r²SCAN+U run on LiBa₂PuO₆ (Fm-3m) finished: zz component of the Li electric-field-gradient tensor in its principal axis system = 0.00 ×10²¹ V/m², zz component of the Ba electric-field-gradient tensor in its principal axis system = 0.00 ×10²¹ V/m², zz component of the O electric-field-gradient tensor in its principal axis system = 4.48 ×10²¹ V/m², EFG asymmetry (O) = 0.00, magnitude of CQ(O) = 2.77 MHz, highest O NQR frequency = 0.831 MHz
r²SCAN run on NiRh4Zn2Sn (P4/mmm) finished: zz component of the Ni electric-field-gradient tensor in its principal axis system = 2.21 ×10²¹ V/m², EFG asymmetry (Ni) = 0.00, magnitude of CQ(Ni) = 8.64 MHz, highest Ni NQR frequency = 4.32 MHz, zz component of the Rh electric-field-gradient tensor in its principal axis system = 0.54 ×10²¹ V/m², EFG asymmetry (Rh) = 0.15